{"formula": "tetragonal MnSn2Cl6 (manganese tin chloride)", "sg": "P4_2/mnm", "xc": "r2SCAN+U+rVV10", "volume of the unit cell (Z = 2) [Å³]": 506.0}
{"formula": "TlNbI6", "sg": "R3", "xc": "r2SCAN+rVV10", "unit cell volume (hexagonal axes, 24 atoms) [Å³]": 963.8, "volume per atom [Å³]": 40.16}
{"formula": "hexagonal CsHf3N4 (cesium hafnium nitride)", "sg": "P6_3/mmc", "xc": "r2SCAN", "conventional cell volume (16 atoms) [Å³]": 229.1, "volume per atom [Å³]": 14.32}
{"formula": "tetragonal intermetallic Ta4Co5", "sg": "I4/mmm", "xc": "EAM (force field)", "unit-cell volume (18 atoms) [Å³]": 242.1}
{"formula": "cubic Na3AsS4", "sg": "P-43m", "xc": "PBEsol", "unit cell volume (8 atoms) [Å³]": 318.1}
{"formula": "Sc4TeSe", "sg": "Cmcm", "xc": "r2SCAN", "unit cell volume (24 atoms) [Å³]": 507.0, "volume per atom [Å³]": 21.13}
{"formula": "MoMn2O6", "sg": "P-31m", "xc": "SevenNet-0 (machine-learned potential)", "cell volume (Z = 1) [Å³]": 96.73}
{"formula": "Sc4Ni3Ge4", "sg": "C2/m", "xc": "r2SCAN", "unit cell volume (22 atoms) [Å³]": 354.4, "volume per atom [Å³]": 16.11}
{"formula": "hexagonal intermetallic Sr2RhCu", "sg": "P6_3/mmc", "xc": "vdW-DF3-opt2", "unit cell volume (8 atoms) [Å³]": 241.6}
{"formula": "orthorhombic TaV2NbO10 (tantalum vanadium niobium oxide)", "sg": "Amm2", "xc": "WC", "conventional cell volume [Å³]": 431.5, "number of formula units Z": 2}
{"formula": "Pb2CoZnS4", "sg": "P4/mmm", "xc": "PBEsol", "volume of the conventional unit cell (Z = 1) [Å³]": 192.7}
{"formula": "monoclinic Sn5Se5S", "sg": "Cm", "xc": "LDA", "unit cell volume (22 atoms) [Å³]": 579.7}
{"formula": "orthorhombic Ni2PdP (nickel palladium phosphide)", "sg": "Cmcm", "xc": "r2SCAN", "unit cell volume (16 atoms) [Å³]": 189.3, "volume per atom [Å³]": 11.83}
{"formula": "rhombohedral MgGeTi2O6", "sg": "R3", "xc": "PBEsol", "unit cell volume (hexagonal axes, Z = 3) [Å³]": 326.2}
{"formula": "monoclinic PbO2 (lead oxide)", "sg": "C2/m", "xc": "r2SCAN", "volume of the unit cell [Å³]": 264.5, "number of formula units Z": 6}
{"formula": "tetragonal NbS2 (niobium sulfide)", "sg": "I4_1/amd", "xc": "MACE-MPA-0 (machine-learned potential)", "cell volume V [Å³]": 244.6, "number of atoms in the cell": 12}